Ca2Ti3O8 (C2/m)
functional: HSE06
theoretical band gap: 4.4 eV

Ta3NbW2Ag2 (Pmm2)
functional: r²SCAN
density: 14.62 g/cm³
mean distance to the nearest neighbour: 2.788 Å
lattice constant a: 3.287 Å
lattice constant b: 6.577 Å
lattice constant c: 6.408 Å
mean distance from the Ag site to its 8 nearest neighbours: 2.889 Å

MgCd3Te4 (Amm2), (001) surface, ending in half a plane of MgCd over 2 Te, from the bulk band edges
functional: HSE06
surface electron affinity: 4.2 eV

MoCo2Ir (Amm2)
functional: r²SCAN
bulk modulus: 261 GPa